Computed values

r2SCAN, with independent particles predicts that Ba$_{3}$RuOH$_{6}$ in P4/mbm has a film k at 193 nm of 1.09 and a Re(ñ) of the film at 193 nm of 2.03.
r2SCAN with the gap of HSE06, with independent particles predicts that Zn$_{2}$SiS$_{4}$ in I$\bar{4}$2m has a film k at 193 nm of 1.53 and a Re(ñ) of the film at 193 nm of 3.13.
r2SCAN, with independent particles predicts that AcI$_{2}$ in I4/mmm has a film k at 193 nm of 1.97 and a Re(ñ) of the film at 193 nm of 2.74.
r2SCAN+U with the gap of HSE06, with independent particles predicts that spinel mercury chromite has a film k at 193 nm of 0.85 and a Re(ñ) of the film at 193 nm of 2.36.